First-principles data

Task: estimate the SOGGA result for Al3As6Ga2In (P3m1).
Answer: unit cell volume 281.4 Å³ and number of formula units Z 1

Task: estimate the PET-MAD-S 1.6 (machine-learned potential) result for GaAl2P3 (I-4m2).
Answer: unit cell volume 245.2 Å³ and number of atoms in the cell 12

Q: What does rVV10 give for Mn2Te (Cmcm) (remark: not the ground state; doubtful)?
A: The unit cell volume is 238.5 Å³, the number of formula units Z is 4 and the volume per atom is 19.87 Å³.

Q: What does DFT (r2SCAN) give for TeZn (R3m)?
A: The unit cell volume (hexagonal axes) is 685.8 Å³ and the number of atoms in the cell is 24.

Task: estimate the DFT (r2SCAN) result for In2Al2PAs3 (Pmm2).
Answer: unit cell volume (8 atoms) 198.6 Å³ and volume per atom 24.82 Å³

Task: estimate the DFT (r2SCAN) result for BeCdO4Zn2 (I-42m).
Answer: unit cell volume 177.3 Å³ and number of formula units Z 2

Q: What does r2SCAN+rVV10 give for BiIrTh (F-43m)?
A: The unit cell volume is 314.5 Å³ and the number of formula units Z is 4.

Q: What does DFT (r2SCAN) give for BiO4Ta (C2/c)?
A: The unit cell volume is 316.3 Å³ and the number of formula units Z is 4.

Q: What does DFT (r2SCAN) give for BrClF8Rb2 (Immm)?
A: The unit cell volume (Z = 2) is 409.7 Å³ and the volume per atom is 17.07 Å³.

Task: estimate the r2SCAN+rVV10 result for Ag2PtCl6 (P-31m).
Answer: unit cell volume (9 atoms) 196.3 Å³

Task: estimate the HSE12s result for IrNiSn4 (R-3m).
Answer: unit cell volume (hexagonal axes, 18 atoms) 368.9 Å³

Q: What does hybrid DFT (HSE06) give for Hf2O5SZn2 (P1)?
A: The unit cell volume (10 atoms) is 129.5 Å³.

Task: estimate the r2SCAN+U result for MnCrTi3(PO4)6 (P1).
Answer: unit cell volume (35 atoms) 440.6 Å³

Q: What does r2SCAN+rVV10 give for F3IO3Pb2 (Aem2)?
A: The unit cell volume is 617.8 Å³ and the number of formula units Z is 4.

Q: What does PET-MAD-S 1.6 (machine-learned potential) give for SnTiO3 (P21/m)?
A: The unit cell volume is 146.4 Å³ and the number of atoms in the cell is 10.

Task: estimate the DFT (r2SCAN) result for AsGaO4 (P2/c).
Answer: unit cell volume (Z = 6) 487.1 Å³

Q: What does DFT (r2SCAN) give for LaLuS3 (Cmcm)?
A: The unit cell volume (Z = 4) is 472.8 Å³.

Q: What does DFT (r2SCAN) give for HgPd (P213)?
A: The unit cell volume is 144.9 Å³ and the number of atoms in the cell is 8.

Q: What does DFT (r2SCAN) give for BaO3Ti (P-3m1)?
A: The unit cell volume is 333.2 Å³ and the number of atoms in the cell is 25.

Q: What does DFT (PBEsol) give for CrIr5RhPd (P4/mmm)?
A: The unit cell volume (8 atoms) is 109.6 Å³.

Q: What does DFT (r2SCAN) give for ScPd2Al (Pnma)?
A: The unit cell volume is 268.0 Å³ and the number of formula units Z is 4.

Task: estimate the DFT (LDA) result for Te (Cmmm).
Answer: unit cell volume 61.56 Å³ and number of atoms in the cell 2

Task: estimate the vdW-DF3-opt1 result for Pb4S2Se3Sn4Te3 (P2/m).
Answer: unit cell volume (16 atoms) 463.0 Å³ and volume per atom 28.94 Å³

Q: What does PET-OMat-S (machine-learned potential) give for FeNi (Pm-3m)?
A: The unit cell volume is 22.90 Å³ and the number of atoms in the cell is 2.